Simulation summary

Ruddlesden–Popper Ba<sub>3</sub>Sn<sub>2</sub>O<sub>7</sub> by HSE06 with spin-orbit coupling where it matters, at 300 K -> conduction-band DOS effective mass from HSE06 0.38 m0
BeSiAsP (Cc), carriers: electrons by HSE06 with spin-orbit coupling where it matters, at 300 K -> conduction-band DOS effective mass from HSE06 0.94 m0
ordered In<sub>0.25</sub>Ga<sub>0.75</sub>N (Cm) by HSE06 with spin-orbit coupling where it matters, at 300 K -> conduction-band DOS effective mass from HSE06 0.17 m0